First-principles data

| Compound | Symmetry | Method | Result |
|---|---|---|---|
| NbMoN | P4/nmm | r2SCAN meta-GGA | unit cell volume (6 atoms) 74.61 Å³ |
| CrCu2KCl6 | R-3, rhombohedral | DFT (PBE) | unit cell volume (hexagonal axes, Z = 3) 778.8 Å³ |
| B1 zinc(II) oxide | - | DFT (PBE) | unit cell volume 81.18 Å³; number of formula units Z 4 |
| AlGa3NAs3 | Pm, monoclinic | SevenNet-0 (machine-learned potential) | unit cell volume (Z = 1) 161.6 Å³ |
| Sb2Se | P4/nmm, tetragonal | DFT-LDA | unit cell volume (Z = 2) 151.1 Å³ |
| α-cristobalite silicon dioxide | P41212, tetragonal | PET-OMat-S (machine-learned potential) | unit cell volume 183.4 Å³; number of atoms in the cell 12 |
| RbO3Cl | R3m, rhombohedral | MACE-MPA-0 (machine-learned potential) | unit cell volume (hexagonal axes, 15 atoms) 298.8 Å³ |
| Ac2NdK3Se6 | C2/m, monoclinic | r2SCAN+rVV10 | unit cell volume 787.4 Å³; number of atoms in the cell 24 |